According to DFT (r2SCAN), orthorhombic MgRhSi$_2$ (Cmcm) has a lightness in the CIE L*a*b* color space of 75, an a* value of -2, a yellowness (b*) of -1 and a C* (CIELAB color) of 3.
At the HISS level, Mg2ZrIn (P4/mmm) shows a calculated VBM–CBM gap of 0.00 eV.